First-principles data

| compound | space group | system | method | lowest optical phonon at the zone centre (negative if imaginary) [cm⁻¹] |
|---|---|---|---|---|
| AlBAs2 | P-4m2 | +0.75% biaxial strain in the (001) plane | r²SCAN | 85.87 |
| AlBaPdSi2 | I4mm, No. 107 | - | HSE06 | 82.36 |
| PRb3Se4 | I-43m, No. 217 | - | BEEF-vdW | 36.78 |
| As4BeMgSi2 | I-42m, No. 121 | - | PBEsol | 84.15 |